r2SCAN+DMFT at 600 K with a fixed double counting, paramagnetic, with an assumed rate for phonons run on Mn3SnC (space group Pm-3m) finished: resistivity at 600 K by DMFT = 217 μΩ cm, Seebeck coefficient at 600 K by DMFT = 4.6 μV/K
r2SCAN+DMFT at 600 K with a fixed double counting, paramagnetic, with an assumed rate for phonons run on Co7Ni6 (space group R-3m) finished: resistivity at 600 K by DMFT = 56 μΩ cm